Computed values

r2SCAN + spin-orbit coupling predicts that conduction-band electrons in InGa2N3 (Cc) has a maximum power factor per unit relaxation time (PF/τ) at 300 K of 1.3 ×10¹⁰ W/(m K² s), a maximum power factor per unit relaxation time (PF/τ) at 600 K of 3.7 ×10¹⁰ W/(m K² s) and a maximum power factor per unit relaxation time (PF/τ) at 900 K of 6.7 ×10¹⁰ W/(m K² s).
r2SCAN + spin-orbit coupling predicts that holes in Ag2Se (Pnma) (remark: The undoped crystal's own electrons and holes change the coefficient by 10 μV/K or more up to 10¹⁹ per cm³ at 300 K, up to 10²⁰ at 600 K and up to 10²⁰ at 900 K, and the second set's often at heavier doping and lower temperature too. Those values hang on the gap, and on giving electrons and holes the same relaxation time. r2SCAN usually makes a gap too narrow. HSE06 gives these bands a gap of 0.28 eV) has a maximum power factor per unit relaxation time (PF/τ) at 300 K of 28 ×10¹⁰ W/(m K² s), a maximum power factor per unit relaxation time (PF/τ) at 600 K of 59 ×10¹⁰ W/(m K² s) and a maximum power factor per unit relaxation time (PF/τ) at 900 K of 81 ×10¹⁰ W/(m K² s).
r2SCAN + spin-orbit coupling gives holes in MgCdS2 (Cm) a maximum power factor per unit relaxation time (PF/τ) at 300 K of 15 ×10¹⁰ W/(m K² s), a maximum power factor per unit relaxation time (PF/τ) at 600 K of 39 ×10¹⁰ W/(m K² s) and a maximum power factor per unit relaxation time (PF/τ) at 900 K of 59 ×10¹⁰ W/(m K² s).
HSE06 + spin-orbit coupling predicts that hole transport in molybdenum difluoride dioxide (Cmcm) has a maximum power factor per unit relaxation time (PF/τ) at 300 K of 15 ×10¹⁰ W/(m K² s), a maximum power factor per unit relaxation time (PF/τ) at 600 K of 29 ×10¹⁰ W/(m K² s) and a maximum power factor per unit relaxation time (PF/τ) at 900 K of 42 ×10¹⁰ W/(m K² s).